DFT results

We ran r2SCAN on wurtzite-derived Mg2SbN3 in Cmc21 (at 600 K) and found that its cubic forces at classical thermal displacements percent of harmonic is 22, its four phonon percent of heat carrying phonons scattering is 6 and its tunnelling percent of conductivity is 1.
We ran r2SCAN on perovskite LuLaO3 (temp. 300 K) and found that its cubic forces at classical thermal displacements percent of harmonic is 15, its four phonon percent of heat carrying phonons scattering is 19 and its tunnelling percent of conductivity is 16.
We ran r²SCAN+rVV10 on MnGaAlSe4 in I-4 (at 300 K) and found that its cubic forces at classical thermal displacements percent of harmonic is 18, its four phonon percent of heat carrying phonons scattering is 9 and its tunnelling percent of conductivity is 1.
When CdHPO3 in R-3 (temp. 600 K) is calculated with r2SCAN, the cubic forces at classical thermal displacements percent of harmonic is 21, the four phonon percent of heat carrying phonons scattering is 23 and the tunnelling percent of conductivity is 44.